DFT results

PET-OMAD-S (machine-learned potential) run on CuInSn [P4/nmm] finished: unit cell volume (6 atoms) = 126.2 Å³
r2SCAN+rVV10 run on MnSb2F12 [P-1] finished: volume of the conventional unit cell = 198.9 Å³, number of atoms in the cell = 15
DFT (PBE) run on VRuSi [F-43m] finished: unit cell volume = 186.7 Å³, number of atoms in the cell = 12, volume per atom = 15.56 Å³
DFT (r2SCAN) run on Ti4Zn2O [C2/m] finished: cell volume V (Z = 2) = 198.1 Å³
r2SCAN+D3(BJ) run on Ti3AlN [Cmcm] finished: volume of the conventional unit cell = 271.5 Å³, number of atoms in the cell = 20, volume per atom = 13.57 Å³
SevenNet-0 (machine-learned potential) run on InGa2AlS6 [R3] finished: cell volume V (hexagonal axes, 30 atoms) = 581.6 Å³
DFT (PBEsol) run on Al3As2Sb [I-4m2] finished: unit cell volume = 298.4 Å³, number of atoms in the cell = 12
MACE-MPA-0 (machine-learned potential) run on CoNiSi4 [R-3m] finished: unit cell volume (hexagonal axes) = 236.5 Å³, number of atoms in the cell = 18, volume per atom = 13.14 Å³
hybrid DFT (HSE06) run on VPdPt4 [C2/m] finished: unit cell volume (Z = 2) = 175.4 Å³
DFT (PBEsol) run on InGa4AlN6 [P3] finished: conventional cell volume (Z = 1) = 141.6 Å³
PET-OMat-S (machine-learned potential) run on MnTiCu [P4/nmm] finished: volume of the conventional unit cell (Z = 2) = 82.72 Å³
DFT (PBE) run on HfAlC2 [P4/mmm] finished: volume of the unit cell (4 atoms) = 46.47 Å³